## AuPS₂ (Pm)
r2SCAN+rVV10 results
exfoliation energy: 21.4 meV/Å^2
exfoliation energy: 95 meV/atom
electrostatic potential step across the monolayer: 0.27 eV

## Ca₃In₂As₄ (Pnnm), calcium vacancy, site 4g at 0.28 0.2 0
r2SCAN+rVV10 with HSE06 band edges results
E(0/−1) - E_VBM: 0.01 eV
E_CBM - E(0/−1): 0.86 eV
E(−1/−2) - E_VBM: 0.04 eV
E_CBM - E(−1/−2): 0.83 eV